DFT results

[r2SCAN+rVV10] CuTa2Se6 (space group C2/m, #12): cell volume = 400.1 Å³, number of formula units Z = 2
[HSE06] CuGePS (space group R3m, #160): cell volume (hexagonal axes, Z = 3) = 227.0 Å³
[r2SCAN] V4CoOsBe2 (space group Pm, #6): cell volume = 92.88 Å³, number of formula units Z = 1, volume per atom = 11.61 Å³
[PET-OMAD-S (machine-learned potential)] Nb2S5 (space group I4/mmm, #139): cell volume (Z = 2) = 472.0 Å³
[PBEsol] Co3PtSi8 (space group Cmmm): cell volume (24 atoms) = 317.8 Å³
[LDA] ordered Ga0.25Al0.75N (space group P3m1, #156): cell volume = 84.70 Å³, number of atoms in the cell = 8
[r2SCAN+U] RbCo2F6 (space group F-43m, #216): cell volume = 505.4 Å³, number of atoms in the cell = 36, volume per atom = 14.04 Å³
[r2SCAN+rVV10] Sr3CoC3P3 (space group P6_3/m, #176): cell volume = 441.5 Å³, number of atoms in the cell = 20
[PBE] magnesite (MgCO3) (space group R-3c): cell volume (hexagonal axes) = 288.4 Å³, number of atoms in the cell = 30, volume per atom = 9.614 Å³
[PBEsol] ZrWGe2 (space group P-6m2): cell volume (Z = 1) = 72.53 Å³, volume per atom = 18.13 Å³
[HSE06] CsLaTi2O6 (space group C2/m, #12): cell volume (Z = 2) = 348.1 Å³, volume per atom = 17.40 Å³
[r2SCANh] Pb2ZrSnO6 (space group R3, #146): cell volume (hexagonal axes) = 419.4 Å³, number of formula units Z = 3
[SevenNet-l3i5 (machine-learned potential)] SrCaRh2Sn2 (space group Imma, #74): cell volume = 634.9 Å³, number of formula units Z = 4, volume per atom = 26.45 Å³
[PBEsol] InAl2BP4 (space group P3m1): cell volume = 154.9 Å³, number of formula units Z = 1, volume per atom = 19.36 Å³
[r2SCAN] Sr13Nb4O23 (space group C2): cell volume (80 atoms) = 1235 Å³
[PBEsol] Pd5Si (space group P-62m, #189): cell volume (6 atoms) = 84.53 Å³
[PET-MAD-S 1.6 (machine-learned potential)] MgHgS2 (space group Cm, #8): cell volume = 177.9 Å³, number of formula units Z = 2
[r2SCAN] Cs2Sb2STe3 (space group P1, #1): cell volume = 361.8 Å³, number of formula units Z = 1
[optB88-vdW] Ir2RhAl3 (space group Cmmm, #65): cell volume (Z = 2) = 163.9 Å³
[PBEsol] RuFeRhGa (space group F-43m, #216): cell volume = 209.3 Å³, number of formula units Z = 4, volume per atom = 13.08 Å³
[PBEsol] HfN (space group P6_3/mmc, #194): cell volume = 45.52 Å³, number of atoms in the cell = 4
[HSE06+D3(BJ)] C18H12AuS12 (space group P-1, #2): cell volume = 540.1 Å³, number of formula units Z = 1
[r2SCAN+U] MnBO3 (space group C2/c): cell volume (Z = 4) = 183.0 Å³, volume per atom = 9.150 Å³
[MACE-MPA-0+D3(BJ) (machine-learned potential)] CsRbCdBe2O4 (space group Cm, #8): cell volume = 257.6 Å³, number of formula units Z = 2
[r2SCAN] YAuSe2 (space group C2/m): cell volume (Z = 2) = 242.7 Å³, volume per atom = 30.34 Å³
[revTPSS] chalcopyrite CuAlSe2: cell volume = 344.8 Å³, number of formula units Z = 4
[r2SCAN] ZrTiGe2Si2 (space group P2, #3): cell volume = 194.3 Å³, number of atoms in the cell = 12
[r2SCAN+rVV10] ordered Hg0.5Cd0.5Br2 (space group R-3m, #166): cell volume (hexagonal axes) = 524.0 Å³, number of atoms in the cell = 18
[r2SCAN+rVV10] TiNi5 (space group Cmmm, #65): cell volume (12 atoms) = 131.6 Å³, volume per atom = 10.96 Å³
[r2SCAN] Cd5HgS5Se (space group P31m, #157): cell volume (Z = 1) = 312.6 Å³, volume per atom = 26.05 Å³
[LAK] Ta4Mo (space group R-3m, #166): cell volume (hexagonal axes, Z = 3) = 275.5 Å³
[r2SCAN] CuRhTiO4 (space group Imma): cell volume = 303.2 Å³, number of atoms in the cell = 28